Simulation summary

According to DFT-r2SCAN, Mn<sub>2</sub>Li<sub>2</sub>GeO<sub>5</sub> [Pnma] has a density of 4.08 g/cm³, an energy above competing phases of 78 meV/atom and a cohesive energy of 4.75 eV/atom.

According to DFT-r2SCAN, Al4Te3SSe2 [Cm] has a density of 3.549 g/cm³, a mean distance to the nearest neighbour of 2.421 Å, a lattice constant a of 13.29 Å, a lattice constant b of 7.421 Å, a lattice constant c of 7.340 Å and a β of the conventional cell of 118.4 °.

According to DFT-r2SCAN, BaCa3Se4 [Pm-3m] has a density of 4.055 g/cm³, a mean distance to the nearest neighbour of 3.085 Å, a lattice constant a of 6.170 Å, a mean distance from Ba to its 6 nearest neighbours of 3.085 Å and a mean distance from Ca to its 6 nearest neighbours of 3.085 Å.

According to DFT-r2SCAN, Ti<sub>2</sub>YLaS<sub>6</sub> [P2<sub>1</sub>/m] has a density of 4.10 g/cm³, an energy above competing phases of 68 meV/atom and a cohesive energy of 5.50 eV/atom.

According to DFT-r2SCAN, Ir<sub>5</sub>CrMo<sub>2</sub> [Amm2] has a density of 17.55 g/cm³, an energy above competing phases of 47 meV/atom, a cohesive energy of 6.58 eV/atom and a states at Fermi level of 0.63 per eV per atom.

At the DFT-r2SCAN level, Ni<sub>3</sub>LaSi [P4mm] shows a density of 7.23 g/cm³.

According to DFT-r2SCAN, Ba4La2RuSbO12 [C2/m] has a density of 6.48 g/cm³.

At the r2SCAN+rVV10 level, Ag<sub>4</sub>LiF<sub>5</sub> [I4] shows a density of 7.16 g/cm³, an energy above competing phases of 18 meV/atom and a cohesive energy of 3.43 eV/atom.

According to DFT-r2SCAN, Sr<sub>4</sub>Y<sub>2</sub>Se<sub>12</sub>P<sub>2</sub> [P-1] has a density of 4.10 g/cm³, an energy above competing phases of 108 meV/atom and a cohesive energy of 4.12 eV/atom.

According to DFT-PBEsol, CdAg<sub>4</sub>Ba [Cmmm] has a density of 8.41 g/cm³, an energy above competing phases of 1 meV/atom and a states at Fermi level of 0.49 per eV per atom.

At the DFT-r2SCAN level, AlGaZnAs<sub>2</sub>S [P3m1] shows a density of 4.36 g/cm³, an energy above competing phases of 33 meV/atom and a cohesive energy of 3.42 eV/atom.

At the DFT-r2SCAN level, Zn2GeO4 [R-3] shows a density of 4.78 g/cm³ and a cohesive energy of 4.34 eV/atom. Experimentally, it has a density of 4.82 g/cm³ (hexagonal).

At the r2SCAN+U+rVV10 level, V<sub>4</sub>Sr<sub>4</sub>O<sub>11</sub> [Pm] shows a density of 5.18 g/cm³ and an energy above competing phases of 27 meV/atom.

According to DFT-r2SCAN, TiSiB [Pmmm] has a density of 4.31 g/cm³, a cohesive energy of 5.88 eV/atom and a states at Fermi level of 0.325 per eV per atom.

At the r2SCAN+rVV10 level, Te<sub>55</sub>Si<sub>45</sub> glass (remark: a learned potential made the glass) shows a density of 4.163 g/cm³, a Young's modulus of 23.748 GPa, a mean coordination of 2.903, a mean bond length of 2.499 Å and a formation energy of 0.047 eV/atom.

At the DFT-r2SCAN level, Sc<sub>2</sub>InAs<sub>3</sub>O<sub>12</sub> [Imma] shows a density of 4.89 g/cm³, an energy above competing phases of 12 meV/atom and a cohesive energy of 5.12 eV/atom.

At the DFT-r2SCAN level, Al<sub>2</sub>ZnV [P4/mmm] shows a density of 4.90 g/cm³, an energy above competing phases of 45 meV/atom, a cohesive energy of 3.55 eV/atom and a states at Fermi level of 0.34 per eV per atom.

According to DFT-r2SCAN, CrPtAl [P63/mmc] has a density of 10.31 g/cm³, an energy above competing phases of 6 meV/atom, a cohesive energy of 4.99 eV/atom and a states at Fermi level of 0.33 per eV per atom.

At the r2SCAN+U level, tetragonal perovskite SnTiO<sub>3</sub> [P4mm] shows a density of 5.37 g/cm³ and an energy above competing phases of 100 meV/atom.

At the r2SCAN+rVV10 level, CuNi<sub>2</sub>Sc<sub>2</sub> [Immm] shows a density of 5.97 g/cm³, an energy above competing phases of 6 meV/atom, a cohesive energy of 4.87 eV/atom and a states at Fermi level of 0.60 per eV per atom.

At the DFT-r2SCAN level, MoSi2-type Al<sub>2</sub>Fe [I4/mmm] shows a density of 4.81 g/cm³, an energy above competing phases of -21 meV/atom, a cohesive energy of 4.21 eV/atom and a states at Fermi level of 0.01 per eV per atom.

According to a learned potential, SiO<sub>2</sub>–La<sub>2</sub>O<sub>3</sub>–Ta<sub>2</sub>O<sub>5</sub> glass (80.2 mol% SiO<sub>2</sub>, 15 mol% La<sub>2</sub>O<sub>3</sub>, 4.8 mol% Ta<sub>2</sub>O<sub>5</sub>) has a density of 3.739 g/cm³, a number density of 66.509 atoms/nm³ and a mean coordination of the cations of 4.841.

According to DFT-r2SCAN, Cd<sub>3</sub>CaF<sub>8</sub> [Pm-3m] has a density of 5.575 g/cm³, a mean distance to the nearest neighbour of 2.338 Å, a lattice constant a of 5.402 Å, a mean distance from Ca to its 8 nearest neighbours of 2.343 Å and a mean distance from Cd to its 8 nearest neighbours of 2.338 Å.

According to r2SCAN+rVV10, ScBiSe [P4/nmm] has a density of 7.31 g/cm³, an energy above competing phases of 112 meV/atom, a cohesive energy of 4.34 eV/atom and a states at Fermi level of 0.46 per eV per atom.

At the DFT-r2SCAN level, SnSeO [P3<sub>1</sub>] shows a density of 4.666 g/cm³, a mean distance to the nearest neighbour of 2.147 Å, a lattice constant a of 6.170 Å, a lattice constant c of 6.919 Å and a mean distance from the Sn site to its 2 nearest neighbours of 1.969 Å.

At the DFT-r2SCAN level, Cu<sub>3</sub>Hf<sub>5</sub> [P4/mmm] shows a density of 12.43 g/cm³, an energy above competing phases of 33 meV/atom, a cohesive energy of 5.56 eV/atom and a states at Fermi level of 0.65 per eV per atom.

According to r2SCAN+rVV10, SnGeTe2 [R3m] (no spin) has a density of 6.28 g/cm³ and a cohesive energy of 3.28 eV/atom.

According to r2SCAN+rVV10, SnBiCaNaTe<sub>4</sub> [Pmmm] has a density of 5.95 g/cm³, a cohesive energy of 3.24 eV/atom and a states at Fermi level of 0.121 per eV per atom.

At the DFT-PBEsol level, Ni2Fe3Co2 [Imm2] shows a density of 8.859 g/cm³, a mean distance to the nearest neighbour of 2.447 Å, a lattice constant a of 2.484 Å, a lattice constant b of 3.446 Å, a lattice constant c of 17.64 Å and a mean distance from the Ni site to its 8 nearest neighbours of 2.470 Å.

At the DFT-r2SCAN level, Zn<sub>3</sub>Mg<sub>17</sub>Pr<sub>3</sub>Ca<sub>3</sub>Li<sub>3</sub> [R3m] shows a density of 2.77 g/cm³, an energy above competing phases of 38 meV/atom and a states at Fermi level of 0.55 per eV per atom.

According to r2SCAN+rVV10, Ca2Ta2O7 [Fd-3m] has a density of 6.54 g/cm³, an energy above competing phases of 16 meV/atom and a cohesive energy of 7.09 eV/atom.

At the DFT-r2SCAN level, In2WN2 [R-3m] shows a density of 9.35 g/cm³, an energy above competing phases of 150 meV/atom, a cohesive energy of 4.62 eV/atom and a states at Fermi level of 0.49 per eV per atom.